Simulation summary

1. orthorhombic Ta₆WIr₅ (space group Cmmm): r2SCAN calculated band gap 0.0 eV
2. orthorhombic ordered Sr₀.₂₅Ca₀.₇₅Te (space group Cmmm), Nd at the Ca position (Nd_Ca), 2b site (0.5, 0, 0), under growth conditions most favorable to the defect: r2SCAN+rVV10 with HSE06 band edges midgap formation energy -0.48 eV
3. bilayer with GeH on top of HfS₂: r2SCAN+rVV10 with HSE06 band edges (remark: unreliable, as it has next to no gap; this method failed a lab check: barrier for holes) valence band offset (HfS₂ relative to GeH) -1.704 eV
4. monoclinic MgK₂SiTeSe₃ (space group Cm): r2SCAN calculated band gap 2.7 eV